cubic BAs (F-43m), Si on As's site next to Si on As's site by HSE06 (remark: shallow levels aren't counted) -> highest stable q -1 e, lowest stable charge state q_min -2 e